Calculated properties

Compound	Symmetry	Case	Method	Maximum displacement of a host atom from its unrelaxed position [Å]
MgCd2HgS4	Pm	neutral interstitial hydrogen atom, supercell of 32 atoms	DFT-r2SCAN	0.486